Crystal & Space group & Case & Method & Result & measured \\
\hline
O$_{9}$Re$_{2}$Sr$_{3}$ & R$\bar{3}$m, No. 166 & - & r2SCAN meta-GGA & crystal density 7.33 g cm⁻³; cohesive energy of the solid 5.79 eV atom⁻¹; density of states at the Fermi energy 0.328 per eV per atom & - \\
FHgSbSr & P4/nmm, No. 129 & - & r2SCAN meta-GGA & crystal density 7.46 g cm⁻³; E$_{compound}$ − E$_{competing}$ phases 76 meV/atom; cohesive energy of the solid 3.24 eV atom⁻¹; density of states at the Fermi energy 0.137 per eV per atom & - \\
MnPtSc$_{2}$ & Fm$\bar{3}$m, No. 225 & - & r2SCAN meta-GGA & crystal density 7.71 g cm⁻³; cohesive energy of the solid 4.91 eV atom⁻¹; density of states at the Fermi energy 1.178 per eV per atom & - \\
Cl$_{2}$Hg$_{3}$Se$_{2}$ & P$\bar{4}$m2, No. 115 & - & r2SCAN+rVV10 & crystal density 7.03 g cm⁻³; E$_{compound}$ − E$_{competing}$ phases 131 meV/atom; cohesive energy of the solid 1.92 eV atom⁻¹ & Cl2Hg3Se2 (cubic, I213): density 7.65 g/cm³ (X-ray density) \\
Al$_{2}$O$_{4}$Pb & Ama2, No. 40 & - & r2SCAN+rVV10 & crystal density 5.55 g cm⁻³; E$_{compound}$ − E$_{competing}$ phases 40 meV/atom; cohesive energy of the solid 5.87 eV atom⁻¹ & Al2O4Pb (P21): density 5640 kg/m³ \\
CaCr$_{3}$O$_{4}$ & Pm$\bar{3}$n, No. 223 & - & r2SCAN meta-GGA & crystal density 4.79 g cm⁻³; cohesive energy of the solid 5.27 eV atom⁻¹ & - \\
Cs$_{2}$GeSTe$_{2}$ & P$\bar{1}$, No. 2 & - & r2SCAN+rVV10 & crystal density 4.36 g cm⁻³; cohesive energy of the solid 3.20 eV atom⁻¹ & - \\
B$_{2}$LiNa$_{5}$P$_{4}$ & P2$_{1}$, No. 4 & - & r2SCAN+rVV10 & crystal density 1.75 g cm⁻³; E$_{compound}$ − E$_{competing}$ phases 43 meV/atom; cohesive energy of the solid 3.32 eV atom⁻¹ & - \\
Cu$_{4}$KS$_{3}$ & P6$_{3}$/mmc, No. 194 & - & r2SCAN meta-GGA & crystal density 4.66 g cm⁻³; E$_{compound}$ − E$_{competing}$ phases 29 meV/atom; cohesive energy of the solid 3.66 eV atom⁻¹; density of states at the Fermi energy 0.50 per eV per atom & Cu4KS3 (tetragonal, P4/mmm): density 4.565 g/cm³ (X-ray density) \\
F$_{6}$GaV & R$\bar{3}$, No. 148 & - & r2SCAN+rVV10 & crystal density 4.22 g cm⁻³; E$_{compound}$ − E$_{competing}$ phases 5 meV/atom; cohesive energy of the solid 4.78 eV atom⁻¹ & - \\
C$_{4}$CuN$_{3}$ & Ima2, No. 46 & - & r2SCAN+D4 & crystal density 2.34 g cm⁻³; E$_{compound}$ − E$_{competing}$ phases 442 meV/atom & - \\
InRhSn & F$\bar{4}$3m, No. 216 & - & r2SCAN meta-GGA & crystal density 8.86 g cm⁻³; cohesive energy of the solid 4.11 eV atom⁻¹; density of states at the Fermi energy 0.47 per eV per atom & - \\
Al$_{3}$B$_{6}$Mn$_{8}$ & Cmmm, No. 65 & no spin & r2SCAN meta-GGA & crystal density 6.26 g cm⁻³; cohesive energy of the solid 4.50 eV atom⁻¹; density of states at the Fermi energy 1.108 per eV per atom & - \\
CdF$_{4}$Pd & P2$_{1}$/c, No. 14 & - & r2SCAN meta-GGA & crystal density 6.16 g cm⁻³; E$_{compound}$ − E$_{competing}$ phases 20 meV/atom; cohesive energy of the solid 3.38 eV atom⁻¹ & - \\
La2O2Se & P21/m & - & DFT (PBE) & crystal density 5.80 g cm⁻³; E$_{compound}$ − E$_{competing}$ phases -102 meV/atom; cohesive energy of the solid 6.56 eV atom⁻¹ & - \\
InS$_{2}$Zr & R$\bar{3}$m, No. 166 & - & r2SCAN meta-GGA & crystal density 4.52 g cm⁻³; E$_{compound}$ − E$_{competing}$ phases 30 meV/atom; cohesive energy of the solid 4.82 eV atom⁻¹; density of states at the Fermi energy 0.46 per eV per atom & - \\
F$_{5}$PbTl$_{3}$ & P4/nmm, No. 129 & - & r2SCAN+rVV10 & crystal density 8.42 g cm⁻³; E$_{compound}$ − E$_{competing}$ phases 17 meV/atom; cohesive energy of the solid 3.73 eV atom⁻¹ & - \\
LiSi2B & I-42d & - & DFT (PBE) & crystal density 2.31 g cm⁻³; E$_{compound}$ − E$_{competing}$ phases 93 meV/atom; cohesive energy of the solid 4.30 eV atom⁻¹; density of states at the Fermi energy 0.08 per eV per atom & - \\
chalcopyrite InLiSe$_{2}$ & I$\bar{4}$2d, No. 122 & - & DFT (PBE) & crystal density 4.29 g cm⁻³; cohesive energy of the solid 3.17 eV atom⁻¹ & InLiSe2 (orthorhombic, Pna21): density 4.47 g/cm³ \\
Al$_{3}$Ti & Cmmm, No. 65 & - & DFT (PBEsol) & crystal density 3.364 g cm⁻³; average distance from each atom to its closest neighbor 2.730 angstrom; a 5.460 angstrom; b-axis lattice constant 8.197 angstrom; lattice parameter c 2.841 angstrom; average of the 12 shortest interatomic distances from the Ti site 2.824 angstrom & Al3Ti (I4/mmm): density 3.35 g/cm³ \\
Mn$_{3}$O$_{4}$Sr & Pm$\bar{3}$n, No. 223 & - & r2SCAN+U & crystal density 5.00 g cm⁻³; E$_{compound}$ − E$_{competing}$ phases 229 meV/atom & - \\
LiAuO2 & C2/m & - & r2SCAN+rVV10 & crystal density 8.89 g cm⁻³; cohesive energy of the solid 3.75 eV atom⁻¹ & - \\
K$_{8}$LaMn & C2/m, No. 12 & - & r2SCAN meta-GGA & crystal density 1.29 g cm⁻³; E$_{compound}$ − E$_{competing}$ phases 54 meV/atom; cohesive energy of the solid 1.35 eV atom⁻¹; density of states at the Fermi energy 0.64 per eV per atom & - \\
TcO5S & C2/c & - & r2SCAN meta-GGA & crystal density 4.13 g cm⁻³; E$_{compound}$ − E$_{competing}$ phases 30 meV/atom; cohesive energy of the solid 4.76 eV atom⁻¹ & - \\